r2SCAN+D4 run on GeTe [#63] finished: interlayer slip barrier per unit area = 5.87 meV/Å², sliding energy barrier (higher value if there are two interlayer gaps) = 5.87 meV/Å²
r2SCAN+rVV10 run on 2H-TaSe2 [P63/mmc] finished: interlayer slip barrier per unit area = 1.60 meV/Å², sliding energy barrier (higher value if there are two interlayer gaps) = 1.60 meV/Å²
r²SCAN run on NdTe₃ [#63] finished: interlayer slip barrier per unit area = 1.96 meV/Å², sliding energy barrier (higher value if there are two interlayer gaps) = 1.96 meV/Å²